DFT results

Crystal  Space group  Case  Theory  Remark  Result  lab value
Y2Pd6Si  Fm-3m  -  r²SCAN  -  reflectance (450 nm) 52 %; reflectance (550 nm) 50 %; reflectance (633 nm) 48 %; reflectance (650 nm) 47 %  -
Sc4TiCu5  P4/mmm  -  r²SCAN  -  mean Bader charge (Sc) 1.49 e; mean Bader charge (Ti) 1.19 e; mean Bader charge (Cu) -1.43 e  -
Nb6NiC4  Cmcm  -  r²SCAN  -  states at the Fermi level 0.47 per eV per atom  -
Sr2Ag2BiP  P3m1  -  HSE06  -  calculated band gap with spin-orbit coupling 0.00 eV  -
NbRuGa  P-62m  -  r²SCAN  -  quadrupole coupling size (Ga) 28.5 MHz; highest NQR line (Ga) 14.3 MHz  -
Y4AuZn  P4/mmm  -  GGA-PBEsol  -  elastic constant C33 73.49 GPa; elastic constant C44 35.04 GPa; Poisson's ratio (Hill average) 0.292; longitudinal speed of sound in a polycrystal 3.694 km/s; transverse speed of sound in a polycrystal 2.001 km/s; elastic Debye temperature 225.9 K  -
Cu14ZnGe  Amm2  neutral Cu vacancy (site 4 of 7), 48-atom cell  r²SCAN  -  density of states within about 0.4 eV of the Fermi level 0.295 states/eV per atom  -
Ti2Pt2GaAl  P-6m2  -  r²SCAN  -  mean spins with what they induce (Ti) 0.56 μB  -
Y2HfPt4Ga3  P-4m2  -  r²SCAN  -  absorption of a small sphere in water (400 to 700 nm) 20 μm²/μm³; absorption of a small sphere in water (700 to 1350 nm) 6.6 μm²/μm³  -
Li4AlOsO6  C2  -  r²SCAN  -  mean Bader basin volume (Li) 2.9 Å³; mean Bader basin volume (Al) 3.2 Å³; mean Bader basin volume (Os) 10.6 Å³; mean Bader basin volume (O) 13.0 Å³  -
Hf3TeSe8  R-3m  -  r2SCAN+rVV10  -  hole mass (harmonic mean over directions) 0.651 m_e  -
Im-3m Nb(110) on Fddd Ag2SeO4(011)  -  -  r2SCAN+rVV10  -  shortest distance across 1.97 Å; interface dipole -0.800 eV  -
RbMgSb  P4/nmm  -  GGA-PBEsol  -  mean electron effective mass 0.28 electron masses  -
W2MoB2  P4/mbm  -  LDA  -  volume 11.2 Å³ per atom  -
Zr2Sb  I4/mmm  -  r²SCAN  -  density 7.42 g/cm³; energy above competing phases -26 meV/atom; cohesive energy 5.37 eV/atom; states at Fermi level 0.63 per eV per atom  -
Mg2Y3Sc  -  (101)-cut slab, t_film ≈ 14 Å, surface ∥ parent {301}_tet  GGA-PBEsol  -  density of states within about 0.2 eV of the Fermi level 1.530 states/eV per atom  -
Na2Ba3PaS6  C2/m  -  HSE06  -  calculated least direct gap 1.90 eV  -
HfTiFe4  F-43m  double counting: fixed, bands: r2scan, kelvin: 600  r2SCAN+DMFT at 600 K with a fixed double counting, paramagnetic  -  paramagnet's gap by DMFT 0.0 eV; paramagnet's largest lasting local moment along one axis by DMFT 0.74 μB; largest instantaneous local moment along one axis by DMFT 1.94 μB  -
NbCoRu  P63/mmc  -  r²SCAN  -  colour CIELAB (L*) 83; colour CIELAB (a*) 1; colour CIELAB (b*) 3; colour CIELAB (C*) 3  -
K2Zn4Mn2Si4O15  Imm2  -  r2SCAN+U and HSE06  -  largest longitudinal e 0.08 C/m²; largest longitudinal d 0.8 pC/N; largest shear d 1.7 pC/N; size of hydrostatic d 0.9 pC/N; largest longitudinal g 13.5 mV m/N; largest thickness coupling k2 0.1 %  -
Al4CO4  Cmc21  -  r²SCAN  -  mean linear thermal expansion at 300 K 1.9 ppm/K; mean linear thermal expansion from 300 to 1000 K 3.7 ppm/K; fully quasi harmonic thermal expansion at 300 K 1.9 ppm/K; mean Gruneisen parameter at 300 K 0.35; thermal pressure at 300 K 0.75 MPa/K; zero point swelling 0.76 % of volume  -
LiNbO2  R3m  Nb vacancy, in the growth that favours it most  r2SCAN with HSE06 band edges  -  formation energy with Fermi level at valence band top (charge -3) 5.39 eV  -
C17H11Cl2N3Zn  P-1  -  r2SCAN+rVV10  -  energy above hull 208 meV/atom; cohesive energy 5.26 eV/atom; density 1.76 g/cm³  -
VFeCoIn  F-43m  -  LDA  not the ground state  calculated band gap 0.00 eV  -
BiCu6O8  Fm-3m  -  r²SCAN  -  mean on site force constant (Bi) 241 N/m; mean on site force constant (Cu) 220 N/m; mean on site force constant (O) 184 N/m  -
Na2Be4(B2O5)(BO3)2  P1  -  r²SCAN  -  formation energy -2.70 eV per atom  -
B1 LaSe  -  -  r2SCAN+D4  -  lattice constant a 6.088 Å  a = 6.06 Å (rock-salt)
Cd(0001) [P63/mmc]/Li2O(111) [Fm-3m]  -  -  r2SCAN+rVV10  this method failed a lab check: work of separation  work of separation 0.445 J/m²  -
GaTaSe2  P-6m2  -  HSE06  -  calculated band gap with spin-orbit coupling 0.00 eV  -
Tl2HoInI6  R3  -  r2SCAN+rVV10  -  hole mass (in the ab plane) 0.66 m_e; hole mass (along c) 2.4 m_e  -
PbC4NH5S2  P-1  -  r²SCAN  -  elastic constant (C11) 29.4 GPa; elastic constant (C12) 6.2 GPa; elastic constant (C13) 5.3 GPa; elastic constant (C22) 11.9 GPa; elastic constant (C23) 9.0 GPa; elastic constant (C33) 90.8 GPa  -
CdZn4SeTe4  Imm2  -  SG4  -  hole mass (harmonic mean over directions) 0.195 m_e; shear modulus (Hill average) 21.19 GPa; Young's modulus (Hill average) 55.80 GPa; Poisson's ratio (Hill average) 0.317; longitudinal speed of sound in a polycrystal 3.710 km/s  -